r2SCAN+U run on BaSr7Mn2Ti6O24 (space group Amm2) finished: cell volume (80 atoms) = 945.6 Å³
r2SCAN+U run on V3As4O15 (space group P1) finished: cell volume = 304.7 Å³, number of atoms in the cell = 22
EAM (force field) run on ZrPt5 (space group Cmmm) finished: cell volume = 198.4 Å³, number of atoms in the cell = 12, volume per atom = 16.53 Å³
MACE-MPA-0 (machine-learned potential) run on BaNbS3 (space group P6_3/mmc) finished: cell volume (10 atoms) = 236.1 Å³
r2SCAN meta-GGA run on Sr4Hg5O8I2 (space group C2/m) finished: cell volume = 832.2 Å³, number of atoms in the cell = 38, volume per atom = 21.90 Å³
r2SCAN meta-GGA run on CaPbTi2O6 (space group Amm2) finished: cell volume (20 atoms) = 241.3 Å³, volume per atom = 12.06 Å³
HSE06 hybrid DFT run on scandium sesquisulfide (Sc2S3) (space group C2/m) finished: cell volume = 1293 Å³, number of atoms in the cell = 60, volume per atom = 21.55 Å³
optPBE-vdW run on PtRh3 (space group Cmmm) finished: cell volume = 116.9 Å³, number of atoms in the cell = 8
PET-MAD-S 1.6 (machine-learned potential) run on Ti3V2N4 (space group C2/m) finished: cell volume = 177.6 Å³, number of formula units Z = 2
r2SCAN+rVV10 run on Ge8Te7Se (space group R3m) finished: cell volume (hexagonal axes, 48 atoms) = 1285 Å³
r2SCAN+rVV10 run on Sr2Ca2Be3(SO4)F12 (space group P-4) finished: cell volume = 276.2 Å³, number of atoms in the cell = 24
r2SCAN meta-GGA run on Hf3Nb2O10 (space group I4/mmm) finished: cell volume = 314.5 Å³, number of atoms in the cell = 30